Calculated properties

TlCaI₃ in No. 221
functional: r2SCAN+rVV10
volume of the unit cell (5 atoms): 219.4 Å³
volume per atom: 43.89 Å³